Computed values

When In2Au5Ge2 [C2/m, monoclinic] is calculated with r2SCAN, the Fermi-level DOS including spin-orbit effects is 0.33 per eV per atom.

We ran r2SCAN on Au2CuLi [P4/mmm, tetragonal] and found that its Fermi-level DOS including spin-orbit effects is 0.26 per eV per atom.

When HfTa2B6 [P6/mmm] is calculated with r2SCAN, the Fermi-level DOS including spin-orbit effects is 0.24 per eV per atom and the cohesive energy with SOC is 7.28 eV atom⁻¹.

We ran r2SCAN on Y4Mg3Ir [P4/mmm] and found that its Fermi-level DOS including spin-orbit effects is 0.80 per eV per atom and its cohesive energy with SOC is 3.78 eV atom⁻¹.

We ran r2SCAN+rVV10 on Hg2SiF5 [Cm] and found that its Fermi-level DOS including spin-orbit effects is 0.05 per eV per atom.

We ran r2SCAN on Al2AuCu3Zr2 [P3m1, trigonal] and found that its Fermi-level DOS including spin-orbit effects is 0.39 per eV per atom.

When InPtHo [P-62m, hexagonal] is calculated with r2SCAN, the Fermi-level DOS including spin-orbit effects is 0.72 per eV per atom.

When NbHf3C4 [Cmmm, orthorhombic] is calculated with r2SCAN, the Fermi-level DOS including spin-orbit effects is 0.19 per eV per atom and the cohesive energy with SOC is 7.85 eV atom⁻¹.

We ran r2SCAN on CuNi2Sb [I4/mmm, tetragonal] and found that its Fermi-level DOS including spin-orbit effects is 0.47 per eV per atom.

We ran r2SCAN on Au5As [Amm2] and found that its Fermi-level DOS including spin-orbit effects is 0.27 per eV per atom.

When Ca2HfZrAs4 [P2/m] is calculated with r2SCAN, the Fermi-level DOS including spin-orbit effects is 0.12 per eV per atom.

When Ga3Au4Y2Ge [P-4m2, tetragonal] is calculated with r2SCAN, the Fermi-level DOS including spin-orbit effects is 0.38 per eV per atom.

We ran r2SCAN+U on Ag3Ni2PtO6 [C2/m] and found that its Fermi-level DOS including spin-orbit effects is 0.44 per eV per atom.

When ordered NbTe0.5Se1.5 [P-6m2, hexagonal] is calculated with r2SCAN+rVV10, the Fermi-level DOS including spin-orbit effects is 0.53 per eV per atom.

When L12 ZrPt3 [Pm-3m] is calculated with r2SCAN, the Fermi-level DOS including spin-orbit effects is 0.10 per eV per atom and the cohesive energy with SOC is 6.33 eV atom⁻¹.

We ran r2SCAN+rVV10 on SnSb3 [Pmm2] and found that its Fermi-level DOS including spin-orbit effects is 0.44 per eV per atom.